Simulation summary

ordered GeS0.8Se0.2 (I4/mmm) | PET-OMAD-S (machine-learned potential) | lowest optical phonon at the zone centre (negative if imaginary): -95.81 cm⁻¹
ordered Cu2Al0.5Ga0.5S3 (Cm) | r2SCAN meta-GGA | lowest optical phonon at the zone centre (negative if imaginary): 72.28 cm⁻¹
Cs2SnS2O8 (R-3m) | MACE-MPA-0 (machine-learned potential) | lowest optical phonon at the zone centre (negative if imaginary): -34.05 cm⁻¹
Pb3MgZnTe5 (R3m) | r2SCAN meta-GGA | lowest optical phonon at the zone centre (negative if imaginary): 18.21 cm⁻¹